Calculated properties

Calculations on InNi8(110) (space group I4/mmm) (10.7 Å slab) with DFT (PBEsol) yield a mean density of states in a window of roughly ±0.2 eV centred on EF of 1.675 states/eV per atom, a spin polarisation of the electronic states near the Fermi level of -71.61 % and a highest spin magnetic moment among all atomic sites of 0.612 μ_B.